Simulation summary

When Cd<sub>3</sub>SeTe<sub>2</sub> in #156 is calculated with Stillinger-Weber (force field), the cell volume V (Z = 1) is 190.7 Å³ and the volume per atom is 31.79 Å³.
When rhombohedral FeBiO<sub>3</sub> in #161 is calculated with r2SCAN+U+rVV10, the cell volume V (hexagonal axes) is 369.9 Å³, the number of formula units Z is 6 and the volume per atom is 12.33 Å³.